1. AgBaP [P63/mmc, #194]: HSE06 with spin–orbit coupling undoped Seebeck coefficient with scattering by density of states (600 K) 582 μV/K, undoped Seebeck coefficient with scattering by density of states (900 K) 415 μV/K
2. (100)-oriented AlCa3P3 surface [Pnma, #62], outermost layer P, subsurface Ca, from the bulk band edges: HSE06 surface ionization energy 3.78 eV
3. Mg2S2O7 [P-1, #2]: r2SCAN nearest neighbours (S–O) 1.45 Å, nearest neighbours (Mg–O) 1.96 Å
4. calcio-olivine (Ca2SiO4): the study of doping limits (r²SCAN, against HSE06's band edges) n-type doping limit below the conduction-band bottom 0.00 eV, p-type doping limit above the valence-band top 0.61 eV
5. Co3B7O13Br [F222, #22]: r²SCAN+U electron density of states mass 25 m_e, effective density of conduction states at 300 K 3.1e+21 per cm³, distance to the next conduction band of its spin 0.01 eV, hole mass 9.6 m_e, hole density of states mass 8.8 m_e, effective density of valence states at 300 K 6.6e+20 per cm³
6. PdBa2Te [R-3m, #166]: LDA hole mass (harmonic mean over directions) 0.146 m_e, shear modulus (Hill average) 15.82 GPa, Young's modulus (Hill average) 41.55 GPa, elastic constant C11 57.57 GPa, elastic constant C12 22.60 GPa
7. perovskite HfSrS3 [Pnma, #62]: r2SCAN mean Bader charge (Sr) 1.57 e, mean Bader charge (Hf) 2.27 e, mean Bader charge (S) -1.28 e
8. MgCu2Zn4 [I4/mmm]: r2SCAN field gradient Vzz (Mg) -0.10 ×10²¹ V/m², field gradient's asymmetry (Mg) 0.00, quadrupole coupling size (Mg) 0.501 MHz, highest NQR line (Mg) 0.150 MHz, field gradient Vzz (Cu) -3.67 ×10²¹ V/m², field gradient's asymmetry (Cu) 0.00
9. (110)-oriented In3Cu surface [P21/m, #11], 3.5 Å film: HSE06 calculated band gap 0.00 eV
10. Al7AuLa2 [P4mm, #99]: r2SCAN elastic constant (C11) 130 GPa, elastic constant (C12) 47.1 GPa, elastic constant (C13) 61.9 GPa, elastic constant (C33) 140 GPa, elastic constant (C44) 56.8 GPa, elastic constant (C66) 51.3 GPa
11. Mn2Pd3 [I4/mmm], (101) surface, 9.0 Å film: HSE06 (remark: not the ground state; doubtful: it includes the strain energy of another functional's geometry) surface energy 1.55 J/m2
12. MgCeN2 [Pnma, #62]: r²SCAN shifted to the HSE06 gap refractive index at long wavelengths 3.18, electronic permittivity 10.1, refractive index at 589 nm 4.13, birefringence at long wavelengths 0.217, birefringence at 589 nm 0.662, onset of direct absorption at 1 per μm 1.61 eV